DFT results

1. BaMgBe4 [P6/mmm]: PBEsol volume 17.2 Å³/atom
2. Al5 Cu1 Rh4 [P4/mmm, tetragonal]: PBEsol formation energy -0.92 eV/atom
3. Li6AsS5I [Cc], holes: r2SCAN with spin–orbit coupling Seebeck coefficient at 600 K (doping 1e+18 per cm³) 689 μV/K, Seebeck coefficient at 600 K (doping 1e+19 per cm³) 491 μV/K, Seebeck coefficient at 600 K (doping 1e+20 per cm³) 296 μV/K, Seebeck coefficient at 600 K (doping 1e+21 per cm³) 119 μV/K
4. Ag1 S1 Sc1 Se1 [Cm, monoclinic]: r2SCAN shifted to the HSE06 gap calculated onset above band gap 0.86 eV, onset of direct absorption at 10 per μm 2.58 eV, direct absorption at 589 nm 0.00 per μm, efficiency of an ideal solar cell 0.5 μm thick by direct absorption 7.6 %